We ran HSE06 on NiCo2F6 (P4_2/mnm, #136) and found that its high-frequency dielectric constant is 2.43, its refractive index is 1.56, its Δn is 0.028, its reflectivity below the band gap is 0.048 and its clamped-ion polarisability is 7.96 Å³ per formula unit.
We ran r2SCAN with HSE06 band edges on the point defect Li(Be) in MgBeSi2P4 (I-4, #82) (remark: further charges may be stable) and found that its (0/−) CTL above the VBM is 0.21 eV and its (0/−) CTL below the CBM is 1.77 eV.
We ran PBEsol on Ti2CSb (P6_3/mmc, #194) and found that its bulk modulus K is 151 GPa.
We ran HSE06 on KNaSe (Pnma, #62) and found that its calculated bandgap energy is 3.11 eV.
As measured, Lu2Si2O7 (C2/m) has a refractive index of 1.74 (Ce-doped). When Lu2Si2O7 (C2/m, #12) (ε_biax = +3% in the (100) plane, all other strains zero) is calculated with r²SCAN, the lowest q = 0 optical phonon frequency ν_opt (minus sign if imaginary) is 90.81 cm⁻¹, the one-third of the trace of the high-frequency dielectric tensor is 3.075 and the n_avg (long-wavelength limit, mean over directions) is 1.753.
When Ba2PuPoO6 (C2/m, #12) is calculated with r²SCAN, the magnitude of m_s(Pu) with SOC is 3.37 Bohr magnetons and the spin contribution to the total magnetic moment with SOC is 3.82 μB per formula unit.
We ran r²SCAN on InGaBr3 (P2_1/c, #14) and found that its high-frequency dielectric constant ε_∞ (r2SCAN) is 4.32.
We ran r²SCAN on BaZnSn (P6_3/mmc, #194) and found that its imaginary part of the interband dielectric function at 3 eV is 15 and its imaginary part of the interband dielectric function at 5 eV is 6.9.
When HfPd5 (C2/m) is calculated with r²SCAN, the plasma frequency ω_p is 4.32 eV, the v_F,rms is 5.70 ×10⁵ m/s, the product of resistivity and mean free path is 16.4 ×10⁻¹⁶ Ω m², the lowest Drude plasma frequency is 3.64 eV, the largest principal value of ω_p is 5.07 eV and the ρ × λ (best axis) is 12.5 ×10⁻¹⁶ Ω m².
When F on S's site in HfS3 (Cmcm) (site 4c at 0 0.72 0.25, in the growth that favours it most) is calculated with r2SCAN+rVV10 with HSE06 band edges, the formation energy at the VBM for charge state +1 is 0.42 eV, the formation energy at the VBM for charge state 0 is 1.93 eV and the formation energy at the VBM for charge state -1 is 2.89 eV.
When Pb2GeSi9 (P3m1) is calculated with HSE06, the N(E) within ~0.4 eV of E_F is 0.124 states/eV per atom, the polycrystalline shear modulus in the Voigt-Reuss-Hill approximation is 44.63 GPa, the polycrystalline Young's modulus (Hill) is 111.9 GPa, the elastic tensor component C11 is 136.9 GPa, the elastic tensor component C12 is 52.69 GPa and the elastic tensor component C13 is 33.21 GPa.
We ran r²SCAN on La3Au2O (C2/c, #15) and found that its imaginary part of the interband dielectric function at 3 eV is 4.8 and its imaginary part of the interband dielectric function at 5 eV is 6.3.
We ran r²SCAN on YIr4B4 (P4_2/n, #86) and found that its modulus of rigidity is 52 GPa.
When the point defect Ce(Li) in Li3BO3 (P2_1/c, #14) (4e site (0.01, 0.23, 0.48)) is calculated with r2SCAN with HSE06 band edges (remark: further charges may be stable), the (0/2−) CTL above the VBM is 6.33 eV and the (0/2−) CTL below the CBM is 0.94 eV.
We ran r2SCAN+U on Pu2BrCl4 (R-3m, #166) and found that its visible light transmission (VLT) through a 10 nm film is 94 %, its hyperbolic bandwidth is 0.09 eV and its average interband contribution to Im(ε) in the 800–2500 nm range is 0.09.
We ran HSE06 on Co3RuAg6Cu6 (Pm) and found that its calculated bandgap energy is 0.00 eV.
When C4H6N4O7 (P-1, #2) is calculated with r2SCAN+rVV10, the N 2p orbital occupancy per atom is 2.4 and the VBM-referenced center of mass of the occupied N 2p partial DOS is -6.99 eV.
When CaMnOSe (Cmc2_1, #36) is calculated with HSE06, the high-frequency dielectric constant is 4.66, the refractive index is 2.16, the Δn is 0.125, the reflectivity below the band gap is 0.134 and the clamped-ion polarisability is 10.2 Å³ per formula unit.
We ran r2SCAN+rVV10 on Tl3Ce2SnS6 (C2/m, #12) and found that its density of states at the Fermi energy including spin-orbit interaction is 0.89 per eV per atom.
We ran r²SCAN on YZnF6 (Fm-3m) and found that its heat of formation is -3.07 eV per atom.
We ran PBEsol on the (010) surface of SrTaF7 (P21/m) (10.8 Å film) and found that its surface electron affinity χ is 3.86 eV.
We ran r²SCAN on LaFe2Ge2 (I4/mmm, #139) (+0.8% [100] uniaxial strain) and found that its lowest q = 0 optical phonon frequency ν_opt (minus sign if imaginary) is 107.6 cm⁻¹.
Experimentally, TlI (Cmcm) has a formation enthalpy of -31.1 kcal/mol (298 K). We ran r2SCAN+rVV10, corrected for spin-orbit coupling on cubic TlI and found that its heat of formation is -0.63 eV per atom.
When C16H11N3 (P-1) (at 3 GPa) is calculated with HSE06+D3, the distance from hydrogen to the furthest atom in its first coordination sphere is 1.082 Å and the volumetric change is -14.73 %.